First-principles data

## Ba3CuRu2O9 [P21/m]
r2SCAN results
elastic constant (C44): 34.9 GPa
elastic constant (C55): 55.1 GPa
elastic constant (C66): 44.7 GPa
elastic constant (C15): 3.6 GPa
elastic constant (C25): -0.2 GPa
elastic constant (C35): -3.8 GPa

## Sn5STe4 [No. 12]
PBEsol results
energy of formation: -0.3 eV/atom

## wolframite-type ScNbO4
r2SCAN results
remark: without LO-TO splitting
top optical phonon: 821 cm-1

## YSc3O6 [No. 146]
PBEsol results
energy of formation: -3.6 eV/atom

## Pb2CrO5 [C2/m]
r²SCAN0 results
electronic permittivity: 4.35
lowest optical vibration at Γ: 40 cm⁻¹
highest vibration at Γ, with the longitudinal shift: 1011 cm⁻¹

## PbO2 [No. 141]
r²SCAN + spin-orbit coupling results
valence spin splitting: 0.00 meV
valence spin splitting coefficient α: 0.00 eV Å
conduction spin splitting: 0.00 meV
conduction spin splitting coefficient α: 0.00 eV Å

## V2In [No. 63]
PET-MAD-S 1.6 (machine-learned potential) results
lowest optical phonon at the zone centre (negative if imaginary): 86.02 cm⁻¹

## In5GaAlP7 [No. 160]
SOGGA results
remark: doubtful: it includes the strain energy of another functional's geometry
energy of formation: -0.2 eV/atom